## Bi3MnGe2O11 (space group Pnnn)
DFT-r2SCAN results
volume of the unit cell: 762.3 Å³
number of atoms in the cell: 68

## Ca₂Ti₂O₅S (space group Amm2, #38)
r2SCAN+rVV10 results
volume of the unit cell (20 atoms): 276.5 Å³

## Ba₂HfS₄ (space group I4/mmm, #139)
r2SCAN+rVV10 results
volume of the unit cell: 381.6 Å³
number of formula units Z: 2

## BaCd₂P₂ (space group P3̄m1, #164)
HSEsol results
volume of the unit cell (5 atoms): 123.9 Å³

## boron subphosphide (B₆P) (space group R3̄m, #166)
revPBE+D3 results
volume of the unit cell (hexagonal axes, 42 atoms): 357.4 Å³
volume per atom: 8.510 Å³

## Sc₂AsSb (space group P4/mmm, #123)
DFT-HSE06 results
volume of the unit cell: 91.66 Å³
number of formula units Z: 1

## Ca2Pt3In (space group R-3m)
DFT-PBEsol results
volume of the unit cell (hexagonal axes): 351.4 Å³
number of atoms in the cell: 18

## kyanite-type Al2GeO5 (space group P-1)
DFT-r2SCAN results
volume of the unit cell: 309.8 Å³
number of atoms in the cell: 32

## Cu₂GaAlSe₄ (space group P222₁, #17)
DFT-r2SCAN results
volume of the unit cell: 347.4 Å³
number of atoms in the cell: 16

## antifluorite lithium selenide
DFT-PBE results
volume of the unit cell (12 atoms): 216.9 Å³
volume per atom: 18.08 Å³

## beta-silicon carbide
revPBE+D3 results
volume of the unit cell: 84.03 Å³
number of atoms in the cell: 8
volume per atom: 10.50 Å³

## La5Pb2O12 (space group C2/m)
HISS results
volume of the unit cell (38 atoms): 615.6 Å³